First-principles data

When triclinic MoV2Se6 [P-1] is calculated with rVV10, the formation energy is -0.56 eV per atom.

We ran PET-OMat-S (machine-learned potential) on monoclinic ordered Mg0.5Zn0.5S0.5Se0.25Te0.25 [Pm] and found that its formation energy is -0.95 eV per atom.

When LiN [Immm] is calculated with MS2, the formation energy is -0.32 eV per atom.

When tetragonal Pd9CoTi2 [P4/mmm] is calculated with r2SCAN meta-GGA, the formation energy is -0.45 eV per atom.